Computed values

| Compound | Space group | Theory | Seebeck coefficient Sa of the undoped material at 300 K [μV K⁻¹] | Seebeck coefficient Sa of the undoped material at 600 K [μV K⁻¹] | Seebeck coefficient Sa of the undoped material at 900 K [μV K⁻¹] | Undoped thermopower at 300 K with ∇T along c [μV K⁻¹] | Undoped thermopower at 600 K with ∇T along c [μV K⁻¹] | Undoped thermopower at 900 K with ∇T along c [μV K⁻¹] |
|---|---|---|---|---|---|---|---|---|
| tetragonal AgInTe2 | P-4m2 | HSE06 + SOC | -518 | -280 | -196 | -582 | -288 | -196 |